Crystal	Symmetry	Functional	Remark	Result
CaAl3AmO7	P21	r2SCAN	-	conventional cell volume 307.2 Å³; number of atoms in the cell 24; volume per atom 12.80 Å³
TlTaI2Cl6	P-1	r2SCAN+rVV10	-	conventional cell volume (Z = 1) 300.7 Å³
Pt3NbTa	Cmcm	PBEsol	-	volume of the conventional unit cell 314.5 Å³; number of formula units Z 4; volume per atom 15.73 Å³
Tc2NaKO6	Fm-3m	r2SCAN	-	volume of the unit cell 456.8 Å³; number of atoms in the cell 40
NbCuO3	Cmcm	HSE06	-	unit cell volume (Z = 8) 440.4 Å³; volume per atom 11.01 Å³
Cs2SiCl6	Fm-3m	r2SCAN	-	volume of the conventional unit cell (Z = 4) 1082 Å³; volume per atom 30.07 Å³
Y2Si	P-62m	r2SCAN	-	unit cell volume (9 atoms) 228.9 Å³; volume per atom 25.43 Å³
Co2IrTa	P4/mmm	LDA	-	unit cell volume (4 atoms) 49.87 Å³; volume per atom 12.47 Å³
YbTh(PO4)2	Pc	r2SCAN	-	conventional cell volume (24 atoms) 291.6 Å³; volume per atom 12.15 Å³
Hg2P3	C2/m	SevenNet-0 (machine-learned potential)	doubtful: it relaxed to a cell whose proportions differ from the given one's by over 8%	unit cell volume (20 atoms) 513.3 Å³
Fe2ZrSb	P6_3/mmc	HSE06	not the ground state	volume of the conventional unit cell (Z = 2) 139.5 Å³
barium iron molybdenum oxide	P4/mmm	MACE-MPA-0 (machine-learned potential)	-	unit cell volume 138.5 Å³; number of atoms in the cell 10